DFT results

Q: What does TM give for a (010)-cut slab of Mg3In2Ga (thickness ≈ 14 Å, indexed as {110} in the underlying tetragonal cell, Pb substituted for the outermost Ga)?
A: The workfunction is 3.79 eV.

Task: estimate the r2SCAN result for hexagonal Ru5Pt(10-10) surface [P-62m] (terminated by a half layer of RuPt over 2 Ru).
Answer: workfunction 4.82 eV

Task: estimate the r2SCAN result for trigonal MnFeGe(01-12) surface [P-3m1].
Answer: workfunction 4.37 eV

Task: estimate the r2SCAN+rVV10 result for hexagonal Ba5As3(10-11) surface [P6_3/mcm] (terminated by Ba over As).
Answer: workfunction 2.47 eV

Q: What does r2SCAN give for L12 HfAl3(110) surface (terminated by 2 Al over HfAl)?
A: The workfunction is 4.11 eV.

Q: What does r2SCAN give for hexagonal CaNi2Zn3(20-21) surface [P6/mmm] (spin polarisation off)?
A: The workfunction is 4.00 eV.

Q: What does HISS+SOC give for the (10-11) surface of LaC8 [P6/mmm] (9.5 Å film)?
A: The workfunction is 1.68 eV.

Task: estimate the r2SCAN result for antiperovskite Mn3CuN(110) surface [Pm-3m] (terminated by MnCuN over 2 Mn).
Answer: workfunction 3.93 eV